DFT results

## Mg4PdPt2 (R-3m)
r2SCAN results
imaginary dielectric function ε_2 (interband only) at 0.5 eV: 35
imaginary dielectric function ε_2 (interband only) at 0.75 eV: 60
imaginary dielectric function ε_2 (interband only) at 1 eV: 60
imaginary dielectric function ε_2 (interband only) at 1.25 eV: 35
imaginary dielectric function ε_2 (interband only) at 1.5 eV: 20
imaginary dielectric function ε_2 (interband only) at 2 eV: 14

## Li2Cu2IrO6 (C2/m)
r2SCAN+U results
magnitude of the Cu spin magnetic moment with spin-orbit coupling: 0.65 Bohr magnetons
magnitude of the Ir spin magnetic moment with spin-orbit coupling: 0.99 Bohr magnetons

## Ge1 Pt6 Zn5 (No. 71)
r2SCAN results
absorption cross section per unit volume of a small sphere in water from 400 to 700 nm: 23 μm²/μm³
absorption cross section per unit volume of a small sphere in water from 700 to 1350 nm: 4.6 μm²/μm³

## Nd2Fe2O3Se2 (I4/mmm)
r2SCAN results
average on-site force constant of Nd: 193 N/m
average on-site force constant of Fe: 97 N/m
average on-site force constant of O: 157 N/m
average on-site force constant of Se: 89 N/m

## Au2 Ba1 Sn2 (No. 139)
r2SCAN results
mean Bader atomic volume of barium: 27.2 Å^3
mean Bader atomic volume of gold: 28.1 Å^3
mean Bader atomic volume of tin: 24.5 Å^3

## junction between Ge0.875Si0.125 and Si on Ge(001)
HSE06 + SOC results
conduction band step from Ge0.875Si0.125 to Si: -0.789 eV
valence band step from Si to Ge0.875Si0.125: 0.446 eV
computed band gap E_g of Ge0.875Si0.125: 0.811 eV
computed band gap E_g of Si: 0.469 eV

## Ti4GaS8 (F-43m)
HSE06 results
volume: 18.7 Å3/atom

## P2 Pt1 (No. 58)
r2SCAN results
remark: without LO-TO splitting
highest Γ-point phonon frequency: 502 cm-1

## Ir5Pt (P4/mmm)
r2SCAN results
ρ: 22.24 g/cm^3
mean NN distance: 2.697 Å
lattice parameter a: 2.726 Å
cell length c: 11.62 Å
mean distance d_avg of the 12 nearest atoms from the Pt site: 2.766 Å

## Cu1 F1 Se1 Sn1 (No. 129)
r2SCAN + SOC results
remark: The undoped crystal's own electrons and holes change the coefficient by 10 μV/K or more up to 10¹⁸ per cm³ at 600 K and up to 10¹⁹ at 900 K, and the second set's often at heavier doping and lower temperature too. Those values, of which some even have their sign reversed, hang on the gap, and on giving electrons and holes the same relaxation time. r2SCAN usually makes a gap too narrow. HSE06 gives these bands a gap of 1.23 eV
relaxation-time-normalized electrical conductivity of the undoped crystal at 600 K: 0.013 ×10¹⁸ per Ω m s
relaxation-time-normalized electrical conductivity of the undoped crystal at 900 K: 0.27 ×10¹⁸ per Ω m s

## Au1 C1 Co1 Sc2 (No. 123)
r2SCAN results
real permittivity ε′ at 633 nm: 2.9
ε_2 at 633 nm: 12

## Cu1 Mg1 Sc1 Se3 (No. 11)
r2SCAN results
E above hull: 79 meV/atom
cohesive energy of the solid: 4.15 eV per atom
ρ: 5.01 g/cm^3